MgTe2Zn (space group I-42d) was studied in r2SCAN+rVV10, where its crystal density equals 4.66 g/cm³, its E_hull (compound itself excluded from the hull) equals 16 meV/atom and its cohesive energy per atom equals 2.89 eV atom⁻¹.
Within r²SCAN, Ca3N4Zn (space group P4/mmm) is found to have a crystal density of 3.27 g/cm³, a cohesive energy per atom of 4.04 eV atom⁻¹ and a N(EF) of 0.31 per eV per atom.
BaBiCs (space group P4/nmm) was studied in r2SCAN+rVV10, where its crystal density equals 4.93 g/cm³ and its cohesive energy per atom equals 2.74 eV atom⁻¹.
Ir2MgOs (space group Imm2) was studied in r²SCAN, where its crystal density equals 17.26 g/cm³, its E_hull (compound itself excluded from the hull) equals 158 meV/atom, its cohesive energy per atom equals 6.11 eV atom⁻¹ and its N(EF) equals 0.63 per eV per atom.